crystal; space group; functional; result
palladium(II) selenide (PdSe); #194; DFT (r2SCAN); "unit cell volume 73.56 Å³; number of formula units Z 2; volume per atom 18.39 Å³"
Mn₂Rh₆B; #225; DFT (PBEsol); cell volume V (Z = 4) 465.4 Å³
lutetium tantalate (LuTaO₄); #109; hybrid DFT (HSE06); "volume of the unit cell 307.2 Å³; number of atoms in the cell 24"
Pd₄AuCu; #123; DFT (r2SCAN); "volume of the unit cell 88.69 Å³; number of atoms in the cell 6"